compound, symmetry, method, result
Ga2AlNAs2, P3m1, HSE06, cell volume V 113.2 Å³; number of atoms in the cell 6
Cu1 Pd1 Pt2, P4/mmm, PET-OMat-S (machine-learned potential), unit cell volume (4 atoms) 58.50 Å³
Hf3P2S3, P-62m, PBE, unit cell volume 156.2 Å³; number of atoms in the cell 8
Ca1 Ga2 Sr1 Zn2, P-3m1, r²SCAN, unit cell volume 135.6 Å³; number of atoms in the cell 6
Cd3 S5 Se1 Zn3, P3m1, PBEsol, volume of the conventional unit cell 269.6 Å³; number of atoms in the cell 12
Cu2 Fe4 Ni1 Pt5, I4/mmm, EAM (force field), unit cell volume 298.6 Å³; number of atoms in the cell 24
Mo1 Ni2 Pt1, I4/mmm, r²SCAN, cell volume V 102.9 Å³; number of formula units Z 2
Ba1 Hf2 O6 Pb1, Amm2, PBEsol, conventional cell volume (20 atoms) 283.1 Å³